First-principles data

Within r²SCAN, MgGa6Al2 (C2/c) is found to have an occupation n_4s per Ga atom of 1.1, an occupied Ga 4s band center relative to the Fermi level of -6.19 eV, an occupation n_4p per Ga atom of 2.2, an occupied Ga 4p band center relative to the Fermi level of -3.81 eV, an occupation n_3p per Al atom of 1.9 and an occupied Al 3p band center relative to the Fermi level of -4.61 eV.